Simulation summary

When amorphous Ge15As26Te59 (at.%) is calculated with HSE06 (remark: a learned potential made the glass), the computed energy gap excluding band tails is 1.395 eV.
When amorphous Ge28Te72 (at.%) is calculated with HSE06 (remark: a learned potential made the glass), the computed energy gap excluding band tails is 1.271 eV.
We ran r2SCAN+D3 on amorphous Ge18As42Te32.8Se7.2 (at.%) (remark: a learned potential made the glass) and found that its computed energy gap excluding band tails is 1.15 eV.
When amorphous Ge20As7Se73 (at.%) is calculated with HSE06 (remark: a learned potential made the glass), the computed energy gap excluding band tails is 2.324 eV.